Ti6CuBi2 in P-62m was studied in DFT (r2SCAN), where its resistivity times mean free path along worst axis equals 77.7 ×10⁻¹⁶ Ω m². a bilayer of MoO3 was studied in r²SCAN+rVV10, where its work of separation equals 0.393 J/m², its shear stiffness equals 76.7 GPa/nm and its gap between the layers' outermost nuclei equals 0.696 Å. Sr5CaS6 in C2/m was studied in r²SCAN and r²SCAN+rVV10, where its electronic permittivity equals 4.35, its ionic permittivity equals 6.13, its refractive index equals 2.09, its birefringence equals 0.000, its reflectance below the gap equals 0.124 and its electronic polarisability equals 40.0 Å³ per formula unit. Within r²SCAN shifted to the HSE06 gap, VSe in P6_3/mmc, No. 194 is found to have a refractive index at 589 nm (across c) of 3.04 and a refractive index at 589 nm (along c) of 3.28. tetragonal SrCuO2 (+1.2% [110] uniaxial strain) was studied in DFT (r2SCAN), where its volume equals 13 Å³ per atom. C34H42N6NiS4 in P-1 (at 1 GPa) was studied in r²SCANh, where its calculated smallest direct gap equals 1.213 eV. Within r²SCAN + SOC, conduction-band electrons in BaZn3V2O8(OH)2 in R-3m, No. 166 is found to have a Seebeck coefficient at 300 K (doping 1e+18 per cm³) of -714 μV/K, a Seebeck coefficient at 300 K (doping 1e+19 per cm³) of -516 μV/K, a Seebeck coefficient at 300 K (doping 1e+20 per cm³) of -319 μV/K and a Seebeck coefficient at 300 K (doping 1e+21 per cm³) of -129 μV/K. Sr2Ti3O8 in Cmmm, No. 65 was studied in r²SCAN+U, where its density equals 4.87 g/cm³ and its energy above competing phases equals 41 meV/atom. TiMo in Cmmm was studied in DFT (r2SCAN), where its smallest cell that fits GaN(0001) within 2% equals 88 Å² and its strain at the best simple match to GaN(0001) equals 12.7 %. Within r²SCAN+U, Sr3CoRhO6 in C2/c, No. 15 (at T = 300 K) is found to have a frequency below which heat is carried (50%) of 64 cm-1 and a frequency below which heat is carried (90%) of 185 cm-1. Within DFT (r2SCAN), NaV5Se8 in Cm is found to have an electron effective mass of 2.70 electron masses. InCrAsO6 in P42nm was studied in r²SCAN+U, where its hole mass (in the ab plane) equals 2.4 m_e and its hole mass (along c) equals 3.8 m_e. Within r²SCAN + SOC, conduction-band electrons in ordered Mg0.5Hg0.5Te in R3m, No. 160 (remark: The undoped crystal's own electrons and holes change the coefficient by 10 μV/K or more up to 10¹⁸ per cm³ at 900 K, and the second set's often at heavier doping and lower temperature too. Those values hang on the gap, and on giving electrons and holes the same relaxation time. r2SCAN usually makes a gap too narrow. HSE06 gives these bands a gap of 0.74 eV) is found to have a highest power factor over relaxation time (300 K) of 0.98 ×10¹⁰ W/(m K² s), a highest power factor over relaxation time (600 K) of 2.7 ×10¹⁰ W/(m K² s) and a highest power factor over relaxation time (900 K) of 5.2 ×10¹⁰ W/(m K² s). Within r²SCAN+rVV10, chalcopyrite ZnSnAs2 is found to have a mean phonon frequency (Zn) of 149 cm-1, a mean phonon frequency (Sn) of 137 cm-1 and a mean phonon frequency (As) of 175 cm-1. ZrFeRhAl in F-43m was studied in DFT (r2SCAN), where its electrons per atom (filled shells, Al 3p) equals 2.3 and its band centre from the valence band top (filled shells, Al 3p) equals -3.17 eV. Within DFT (r2SCAN), U2SbN2 in I4/mmm is found to have a unscreened plasma energy of free electrons of 1.40 eV, a lowest plasmon of 16.63 eV, a sunlight absorbed by an opaque piece of 56 %, a daylight through a 10 nm film of 29 % and a mean interband ε2 from 800 to 2500 nm of 16. CsBr3 in Pnma, No. 62 was studied in r²SCAN+rVV10 and r²SCAN, where its strongest Raman line equals 143 cm-1, its strongest Raman line percent of area equals 23, its strongest Raman line efficiency equals 770 ×10⁻⁹ per cm per sr, its total Raman efficiency equals 3300 ×10⁻⁹ per cm per sr and its mean electronic permittivity equals 3.47. A Ti(Nb) center in Nb2Cr3Fe in R-3m, No. 166 (substituted fraction x = 1/8) was studied in PET-OMat-S (machine-learned potential), where its substitution energy equals -0.4 eV. Within r²SCAN+rVV10, TbPO4 (110) (I4_1/amd) on a 4H SiC (10-10) substrate is found to have a work of separation of 0.948 J/m², a shortest distance across of 1.55 Å and an interface dipole of -0.968 eV. Within r²SCAN+U+rVV10, TlVSbI6 in P312 is found to have a field gradient Vzz (Sb) of 1.13 ×10²¹ V/m², a field gradient's asymmetry (Sb) of 0.14, a quadrupole coupling size (Sb) of 14.8 MHz, a highest NQR line (Sb) of 4.44 MHz, a field gradient Vzz (I) of -33.4 ×10²¹ V/m² and a field gradient's asymmetry (I) of 0.88. Pd2InSn in Pmmn was studied in DFT (r2SCAN), where its nearest neighbours (Pd–Sn) equals 2.72 Å and its nearest neighbours (Pd–In) equals 2.76 Å. Hf3Mn2Zn in P4/mmm, No. 123 was studied in DFT (r2SCAN), where its reflectance (450 nm) equals 41 %, its reflectance (550 nm) equals 45 %, its reflectance (633 nm) equals 49 % and its reflectance (650 nm) equals 49 %. Ca3Pd4Sn4 in Immm, No. 71 was studied in DFT (r2SCAN), where its absorption of a small sphere in water (400 to 700 nm) equals 30 μm²/μm³ and its absorption of a small sphere in water (700 to 1350 nm) equals 7.0 μm²/μm³. Electrons in Sn2P2S6 in P21/c was studied in r²SCAN + SOC, where its Seebeck coefficient at 300 K (doping 1e+18 per cm³) equals -511 μV/K, its Seebeck coefficient at 300 K (doping 1e+19 per cm³) equals -313 μV/K, its Seebeck coefficient at 300 K (doping 1e+20 per cm³) equals -126 μV/K and its Seebeck coefficient at 300 K (doping 1e+21 per cm³) equals -32 μV/K. Pb2MnSnCl8 in P2/m, No. 10 was studied in hybrid DFT (HSE06), where its calculated least direct gap equals 3.78 eV and its calculated band gap with spin-orbit coupling equals 3.24 eV. Within DFT (r2SCAN), Ga2Al2P3Sb in Cm, No. 8 is found to have a formation energy of -0.5 eV per atom. Within DFT (r2SCAN), Hf4GeAs7 in Pm, No. 6 is found to have a plasma frequency of 2.61 eV, a rms Fermi velocity of 5.24 ×10⁵ m/s, a resistivity times mean free path of 40.4 ×10⁻¹⁶ Ω m², a lowest plasma frequency of 0.99 eV, a highest plasma frequency of 3.42 eV and a resistivity times mean free path along best axis of 24.6 ×10⁻¹⁶ Ω m². Within r²SCAN+rVV10, LaH2I in R-3m, No. 166 is found to have an exfoliation energy of 14.8 meV/Å², an exfoliation energy of 27 meV/atom and a layer ionisation energy of 6.34 eV. Within DFT (r2SCAN), CaRuO4 in I4_1/amd, No. 141 (-3% biaxial strain parallel to (001)) (remark: doubtful) is found to have an energy relative to the unstrained cell of 14.06 meV/atom. Li4PbCrO6 in C2, No. 5 was studied in DFT (r2SCAN), where its field gradient Vzz (Pb) equals 16.1 ×10²¹ V/m², its field gradient's asymmetry (Pb) equals 0.58, its field gradient Vzz (Cr) equals -8.83 ×10²¹ V/m², its field gradient's asymmetry (Cr) equals 0.17, its quadrupole coupling size (Cr) equals 32.0 MHz and its highest NQR line (Cr) equals 16.1 MHz. Y4Sc3S8 in C2/m, No. 12 was studied in DFT (r2SCAN), where its colour CIELAB (L*) equals 54, its colour CIELAB (a*) equals 39, its colour CIELAB (b*) equals 39 and its colour CIELAB (C*) equals 55. Within HSE06 + SOC, BaZnZr2N4 in Cmcm, No. 63 is found to have a undoped Seebeck coefficient (900 K) of -492 μV/K.